| Compound | Space group | Method | Remark | Result |
|---|---|---|---|---|
| Bi2AlS2Cl5 | P-1, No. 2 | r2SCAN+D4 | - | unit cell volume 532.0 Å³; number of formula units Z 2 |
| ReSSe | P63mc, No. 186 | PBE+D3(BJ) | - | unit cell volume (6 atoms) 107.4 Å³ |
| Bi4Ti3O12 | Cc, No. 9 | r2SCAN | - | unit cell volume 977.4 Å³; number of formula units Z 4 |
| Sc3Sn3Si2 | P-62m, No. 189 | PET-OMat-S (machine-learned potential) | - | unit cell volume 170.8 Å³; number of formula units Z 1 |
| Re3H | R-3c, No. 167 | r2SCAN | - | unit cell volume (hexagonal axes) 274.8 Å³; number of formula units Z 6 |
| MnNi4 | Immm, No. 71 | PBEsol | - | unit cell volume (10 atoms) 106.3 Å³ |
| Heusler Li2NaSb | - | PET-OMAD-S+D3(BJ) (machine-learned potential) | - | unit cell volume (Z = 4) 284.8 Å³ |
| KTiF2Cl2 | P4/mmm, No. 123 | PBEsol | - | unit cell volume (6 atoms) 123.4 Å³ |
| SrCuSb | P4/nmm | SevenNet-0 (machine-learned potential) | - | unit cell volume 154.8 Å³; number of formula units Z 2; volume per atom 25.80 Å³ |
| SnAu2SbBi2 | Cm, No. 8 | HSE06 | doubtful: it relaxed to a cell whose proportions differ from the given one's by over 8% | unit cell volume (Z = 2) 333.5 Å³ |
| WMoSi4 | P4/nmm, No. 129 | LDA | - | unit cell volume (12 atoms) 158.2 Å³ |
| PtNi3Ge4 | Pm, No. 6 | PBE | - | unit cell volume (Z = 1) 116.4 Å³ |
| C15 LuFe2 | - | r2SCAN+rVV10 | - | unit cell volume 369.6 Å³; number of formula units Z 8 |
| MgTa2Se2S2 | Pnnm, No. 58 | PBEsol | - | unit cell volume (Z = 2) 265.1 Å³ |
| Pb2CdBr6 | P3m1, No. 156 | LDA | - | unit cell volume (9 atoms) 273.8 Å³ |
| BaCoInO4 | P63 | r2SCAN+U | - | unit cell volume (Z = 6) 721.1 Å³ |